With DFT-LDA, we obtain for Ba4Hg2AsP3 [P1, #1] (P1 ordering, 44% unlike pairs) (remark: doubtful: it includes the strain energy of another functional's geometry) an energy relative to the Cm order with 44% unlike pairs of 5.149 meV/atom.